{"compound": "orthorhombic MnFeCoGa", "space_group": "Pmm2", "system": "periodic 2/2 multilayer", "method": "PET-OMat-S (machine-learned potential)", "formation energy [eV/atom]": -0.13}
{"compound": "monoclinic ordered Ta0.5Nb0.5P", "space_group": "C2", "method": "DFT (LDA)", "remark": "doubtful: it includes the strain energy of another functional's geometry", "formation energy [eV/atom]": -1.08}
{"compound": "hexagonal Si2H2Se3", "space_group": "P61", "method": "DFT-r2SCAN", "formation energy [eV/atom]": -0.34}
{"compound": "CaCu3Mn3TiO12", "space_group": "Im-3", "system": "random alloy", "method": "r²SCAN+U", "formation energy [eV/atom]": -1.95}
{"compound": "rhombohedral Zr3SbSe8", "space_group": "R-3m", "method": "r²SCAN+rVV10", "formation energy [eV/atom]": -1.20}
{"compound": "rhombohedral LiGdSe2", "space_group": "R-3m", "method": "DFT-r2SCAN", "formation energy [eV/atom]": -1.92}
{"compound": "rhombohedral ordered Mg0.4Zn0.6S0.4Te0.6", "space_group": "R3m", "method": "r²SCAN+SOC", "remark": "doubtful: it includes the strain energy of another functional's geometry", "formation energy [eV/atom]": -0.89}
{"compound": "tetragonal ScSbSe", "space_group": "P4/nmm", "method": "DFT-r2SCAN", "formation energy [eV/atom]": -1.24}
{"compound": "rhombohedral BiGa3S2Te4", "space_group": "R3m", "method": "HSE06+D3(BJ)", "formation energy [eV/atom]": -0.30}
{"compound": "trigonal SrCa2Nb3O9", "space_group": "P-3m1", "method": "optPBE-vdW", "formation energy [eV/atom]": -3.04}
{"compound": "Pb4GdSb3O13", "space_group": "R3m", "method": "DFT-r2SCAN", "formation energy [eV/atom]": -1.78}
{"compound": "rhombohedral LaPtCu2", "space_group": "R3m", "method": "DFT-PBEsol", "formation energy [eV/atom]": -0.46}